{"compound": "BaCaRu3O10", "space_group": "Cm", "method": "SevenNet-0 (machine-learned potential)", "unit cell volume (30 atoms) [Å³]": 423.9}
{"compound": "farringtonite magnesium orthophosphate", "space_group": "P2₁/c, No. 14", "method": "hybrid DFT (HSE06)", "unit cell volume [Å³]": 319.8, "number of formula units Z": 2}